Computed values

HIO3 (P212121)
functional: r2SCAN+rVV10
energy above hull (E_hull): 0.0 meV/atom
cohesive energy per atom: 3.00 eV per atom
density: 4.89 g/cm³
formation energy with SOC: -0.519 eV per atom
experimental value: density 4.629 g/cm³ (273 K), formation enthalpy -230.1 kJ/mol (single crystal, 298 K)

AgMnO₂ (C2/m)
functional: r2SCAN+U
energy above hull (E_hull): 0.0 meV/atom
density: 6.42 g/cm³

Fe2TiCl8 (C2/m)
functional: r2SCAN+U+rVV10
energy above hull (E_hull): 131 meV/atom
density: 2.67 g/cm³

Ra₃AsBr₃ (Pm3̄m)
functional: r2SCAN+rVV10
energy above hull (E_hull): 69 meV/atom
cohesive energy per atom: 3.80 eV per atom
density: 5.30 g/cm³
formation energy with SOC: -2.009 eV per atom

KCoF₆ (R3̄m)
functional: r2SCAN+U
energy above hull (E_hull): 0.0 meV/atom
density: 3.21 g/cm³

RbNa2In3Br6 (C2/m)
functional: r2SCAN+rVV10
energy above hull (E_hull): 61 meV/atom
cohesive energy per atom: 2.91 eV per atom
density: 4.02 g/cm³

C₁₈H₁₂CuN₆S₄ (P1̄)
functional: r2SCAN+rVV10
energy above hull (E_hull): 289 meV/atom
cohesive energy per atom: 5.06 eV per atom
density: 1.66 g/cm³

Sr3FeRhO6 (R-3c)
functional: r2SCAN+U
energy above hull (E_hull): 0.0 meV/atom
density: 5.88 g/cm³

Cu₇Mn₁₁O₂₄ (C2/m)
functional: r2SCAN+U
energy above hull (E_hull): 27 meV/atom
density: 5.44 g/cm³

C₇H₅Cl₂NO₂ (P2₁2₁2₁)
functional: r2SCAN+rVV10
energy above hull (E_hull): 348 meV/atom
cohesive energy per atom: 4.85 eV per atom
density: 1.74 g/cm³

NiCr₃(SO₄)₆ (R3)
functional: r2SCAN+U
energy above hull (E_hull): 17 meV/atom
density: 3.12 g/cm³

KAgCoCl₅ (C2/c)
functional: r2SCAN+U+rVV10
energy above hull (E_hull): 50 meV/atom
density: 3.08 g/cm³

Ca₁₁Si₄O₁₈S (I4/mmm)
functional: DFT-r2SCAN
energy above hull (E_hull): 21 meV/atom
cohesive energy per atom: 6.06 eV per atom
density: 3.02 g/cm³
experimental value: Ca11Si4O18S (jasmundite, I-4m2): density 3.03 g/cm³ (natural mineral, minor Al, Fe, Mg)

Ba3LaAl2O8 (P2/c)
functional: DFT-r2SCAN
energy above hull (E_hull): 87 meV/atom
cohesive energy per atom: 5.94 eV per atom
density: 5.19 g/cm³

Rb₃NbF₈ (P6₃mc)
functional: DFT-r2SCAN
energy above hull (E_hull): 0.0 meV/atom
cohesive energy per atom: 4.62 eV per atom
density: 4.02 g/cm³

Tl₆Fe₃Br₁₄ (P1)
functional: r2SCAN+U+rVV10
energy above hull (E_hull): 24 meV/atom
density: 5.57 g/cm³
formation energy with SOC: -0.793 eV per atom

AgTi₂(AsO₄)₃ (R3̄c)
functional: DFT-r2SCAN
energy above hull (E_hull): 0.0 meV/atom
cohesive energy per atom: 4.95 eV per atom
density: 4.01 g/cm³

arupite (Ni₃(PO₄)₂·8H₂O)
functional: r2SCAN+U+rVV10
energy above hull (E_hull): 0.0 meV/atom
density: 2.99 g/cm³
experimental value: density 2.85 g/cm³ (arupite, calculated from X-ray cell)

MgTiF₆ (R3̄)
functional: DFT-r2SCAN
energy above hull (E_hull): 0.0 meV/atom
cohesive energy per atom: 5.22 eV per atom
density: 2.92 g/cm³

AcInPuO₆ (P3̄1c)
functional: r2SCAN+U
energy above hull (E_hull): 108 meV/atom
density: 7.82 g/cm³

BaTi₁₀O₂₀ (P1̄)
functional: r2SCAN+U
energy above hull (E_hull): 11 meV/atom
density: 4.04 g/cm³

C5H9EuN2O8 (C2221)
functional: r2SCAN+rVV10
energy above hull (E_hull): 131 meV/atom
cohesive energy per atom: 4.79 eV per atom
density: 2.36 g/cm³

MnTeO4 (P21/c)
functional: r2SCAN+U
energy above hull (E_hull): 26 meV/atom
density: 5.75 g/cm³
formation energy with SOC: -1.499 eV per atom

LiB₂N₂H₁₁ (P2₁/c)
functional: r2SCAN+rVV10
energy above hull (E_hull): 42 meV/atom
cohesive energy per atom: 3.48 eV per atom
density: 0.94 g/cm³

GdYO₂Br₂ (P4mm)
functional: r2SCAN+rVV10
energy above hull (E_hull): 1 meV/atom
cohesive energy per atom: 6.12 eV per atom
density: 5.99 g/cm³

FrSrAt₃ (Cmcm)
functional: r2SCAN+rVV10
energy above hull (E_hull): 0.0 meV/atom
density: 6.16 g/cm³
formation energy with SOC: -1.509 eV per atom

MoF₅ (C2/c)
functional: r2SCAN+U+rVV10
energy above hull (E_hull): 61 meV/atom
density: 3.89 g/cm³
experimental value: MoF5 (C2/m): density 3.5 g/cm³

Cs₂TlFeO₄ (I4̄)
functional: r2SCAN+U
energy above hull (E_hull): 35 meV/atom
density: 6.03 g/cm³
formation energy with SOC: -1.422 eV per atom

CsAlMo₂O₈ (P3̄m1)
functional: DFT-r2SCAN
energy above hull (E_hull): 0.0 meV/atom
cohesive energy per atom: 5.64 eV per atom
density: 3.66 g/cm³

Ca₂TaWO₆ (P2₁/m)
functional: r2SCAN+U
energy above hull (E_hull): 86 meV/atom
density: 7.32 g/cm³

Mg2AsPO7 (Cm)
functional: DFT-r2SCAN
energy above hull (E_hull): 7 meV/atom
cohesive energy per atom: 5.09 eV per atom
density: 3.59 g/cm³

SrSiF₆ (R3̄m)
functional: DFT-r2SCAN
energy above hull (E_hull): 0.0 meV/atom
cohesive energy per atom: 5.28 eV per atom
density: 4.10 g/cm³